Au$_2$In$_3$Sb (R3m) by GGA-PBE → volume of the unit cell (hexagonal axes) 466.7 Å³, number of atoms in the cell 18
Cs2AgAsI6 (P-3m1) by r2SCAN+rVV10 → cell volume V 400.3 Å³, number of atoms in the cell 10
AgC2S2O6F6 (P-1) by r2SCAN+rVV10 → unit cell volume (Z = 1) 223.6 Å³, volume per atom 13.15 Å³
MgCd4SSe4 (R3m) by vdW-DF2 → volume of the unit cell (hexagonal axes) 913.9 Å³, number of atoms in the cell 30, volume per atom 30.46 Å³
WP$_2$ (C2/m) by r²SCAN → cell volume V (Z = 4) 176.4 Å³
Ag$_2$CaSiS$_4$ (Pmn2$_1$) by r²SCAN → volume of the unit cell (Z = 2) 370.4 Å³
low cristobalite (SiO$_2$) by Vashishta (force field) → cell volume V 162.5 Å³, number of atoms in the cell 12
TeSO4 (Ima2) by HSE → volume of the unit cell (24 atoms) 371.1 Å³, volume per atom 15.46 Å³
GaVMoF$_6$ (R3m) by r2SCAN+U → cell volume (hexagonal axes) 424.2 Å³, number of formula units Z 3
HfTa2Mo2C5 (C2/m) by GGA-PBE → volume of the conventional unit cell (Z = 2) 223.1 Å³
Al$_4$P$_2$AsSb (Pmm2) by r²SCAN → cell volume 184.8 Å³, number of formula units Z 1
WGeO4 (P2/c) by r2SCAN+rVV10 → unit cell volume 161.6 Å³, number of atoms in the cell 12
Sc$_3$In$_2$Te$_6$ (C2/m) by r2SCAN+rVV10 → volume of the conventional unit cell (Z = 2) 677.6 Å³
Sn2SiGeO8 (Imm2) by MACE-MPA-0+D3(BJ) (machine-learned potential) → cell volume 253.0 Å³, number of formula units Z 2
Os$_2$Be (I4/mmm) by r²SCAN → volume of the unit cell (6 atoms) 71.52 Å³
LiKSTe$_4$ (I$\bar{4}$) by r²SCAN → volume of the conventional unit cell (14 atoms) 514.0 Å³
HfGeSn$_2$O$_8$ (Immm) by r²SCAN → unit-cell volume (24 atoms) 276.5 Å³
SrAg$_5$Bi$_3$ (P1) by r²SCAN → cell volume (Z = 8) 1874 Å³, volume per atom 26.03 Å³
NbVO$_4$ (I4$_1$md) by r2SCAN+U → volume of the conventional unit cell (Z = 4) 266.2 Å³, volume per atom 11.09 Å³
LaMnCrGe$_2$ (I$\bar{4}$m2) by GGA-PBE (remark: not the ground state) → unit cell volume (Z = 2) 188.5 Å³
Na$_6$MgO$_4$ (P6$_3$mc) by MACE-MPA-0 (machine-learned potential) → volume of the conventional unit cell (Z = 2) 303.7 Å³, volume per atom 13.80 Å³
MgZn$_4$Se$_5$ (I$\bar{4}$) by r2SCAN+rVV10 → volume of the unit cell 462.6 Å³, number of atoms in the cell 20
Ca$_2$Ga$_3$Si$_3$O$_{12}$F (P2$_1$/m) by r²SCAN → conventional cell volume 475.9 Å³, number of atoms in the cell 42
4H-ZnS by PBEsol+D3 → volume of the conventional unit cell (8 atoms) 149.8 Å³
C$_5$H$_3$I$_2$N (Fmm2) by BEEF-vdW → volume of the conventional unit cell 843.8 Å³, number of atoms in the cell 44
CuAl2-type FeGe$_2$ by GGA-PBEsol → cell volume V (Z = 4) 164.6 Å³
TiMo$_2$NbC$_2$ (Pm) by r2SCAN+rVV10 → cell volume V 77.08 Å³, number of atoms in the cell 6, volume per atom 12.85 Å³
LaMgGa4 (P6/mmm) by r2SCAN+rVV10 → unit-cell volume (Z = 1) 121.0 Å³
MnPt$_2$Ni$_9$ (P4/mmm) by GGA-PBE → unit-cell volume (12 atoms) 143.5 Å³, volume per atom 11.96 Å³
GaAl$_3$As$_2$BiSb (Cm) by PBEsol0 → unit cell volume 414.3 Å³, number of formula units Z 2
WFe (Cmmm) by GGA-PBEsol → volume of the unit cell (4 atoms) 53.41 Å³, volume per atom 13.35 Å³
Pb$_2$SSe (I4$_1$/amd) by r²SCAN → cell volume V 449.7 Å³, number of formula units Z 4, volume per atom 28.10 Å³